Simulation summary

crystal, symmetry, method, result
FeGe2LaO7, P2_1/c, r²SCAN+U, EFG tensor eigenvalue Vzz for La 4.22 ×10²¹ V/m²; asymmetry parameter η of the La EFG tensor 0.61; unsigned quadrupole coupling constant (QCC) of La 21.0 MHz; highest nuclear quadrupole resonance frequency of lanthanum 4.33 MHz; EFG tensor eigenvalue Vzz for Fe 5.12 ×10²¹ V/m²; asymmetry parameter η of the Fe EFG tensor 0.47
RbMg4BiSb2, P4/mmm, r²SCAN+rVV10, EFG tensor eigenvalue Vzz for Rb 0.37 ×10²¹ V/m²; asymmetry parameter η of the Rb EFG tensor 0.00; unsigned quadrupole coupling constant (QCC) of Rb 1.18 MHz; highest nuclear quadrupole resonance frequency of rubidium 0.592 MHz; EFG tensor eigenvalue Vzz for Mg -1.76 ×10²¹ V/m²; asymmetry parameter η of the Mg EFG tensor 0.33